DFT results

CrMnIrSi in F-43m by r²SCAN → electrons per atom (filled shells, Si 3p) 3.0, band centre from the Fermi level (filled shells, Si 3p) -5.47 eV
Ra2PdO4 in I4/mmm by r²SCAN → electrons per atom (filled shells, Pd 4d) 8.0, band centre from the Fermi level (filled shells, Pd 4d) -3.53 eV, electrons per atom (filled shells, O 2p) 5.1, band centre from the Fermi level (filled shells, O 2p) -2.05 eV
SrYAuTe3 in P21/m by r2SCAN+rVV10 → electrons per atom (filled shells, Y 4d) 1.9, electrons per atom (filled shells, Au 5d) 9.8, band centre from the valence band top (filled shells, Au 5d) -4.23 eV, electrons per atom (filled shells, Te 5s) 1.8, band centre from the valence band top (filled shells, Te 5s) -11.18 eV, electrons per atom (filled shells, Te 5p) 4.8
Cu3SeS in Ama2 by r²SCAN → electrons per atom (filled shells, Cu 3d) 9.7, band centre from the Fermi level (filled shells, Cu 3d) -2.43 eV, electrons per atom (filled shells, Se 4p) 4.9, band centre from the Fermi level (filled shells, Se 4p) -3.52 eV, electrons per atom (filled shells, S 3p) 5.0, band centre from the Fermi level (filled shells, S 3p) -4.43 eV
La2Ir3AuSn4 in P-4m2 by r²SCAN → electrons per atom (filled shells, La 5d) 2.1, band centre from the Fermi level (filled shells, La 5d) -2.38 eV, electrons per atom (filled shells, La 4f) 0.2, band centre from the Fermi level (filled shells, La 4f) -1.67 eV, electrons per atom (filled shells, Ir 5d) 8.2, band centre from the Fermi level (filled shells, Ir 5d) -2.41 eV
Th2AlSi2 in Immm by r²SCAN → electrons per atom (filled shells, Th 6d) 2.9, band centre from the Fermi level (filled shells, Th 6d) -2.48 eV, electrons per atom (filled shells, Th 5f) 0.5, band centre from the Fermi level (filled shells, Th 5f) -1.70 eV, electrons per atom (filled shells, Al 3p) 2.0, band centre from the Fermi level (filled shells, Al 3p) -3.30 eV
Ca3Pd7B2 in R-3m by r²SCAN → electrons per atom (filled shells, Pd 4d) 9.3, band centre from the Fermi level (filled shells, Pd 4d) -3.40 eV, electrons per atom (filled shells, B 2p) 2.4, band centre from the Fermi level (filled shells, B 2p) -4.61 eV
Cs2BaSrF6 in P21/c by r²SCAN → electrons per atom (filled shells, Cs 5p) 5.9, band centre from the valence band top (filled shells, Cs 5p) -4.83 eV, electrons per atom (filled shells, Ba 5p) 5.9, band centre from the valence band top (filled shells, Ba 5p) -8.30 eV, electrons per atom (filled shells, F 2p) 5.8, band centre from the valence band top (filled shells, F 2p) -0.53 eV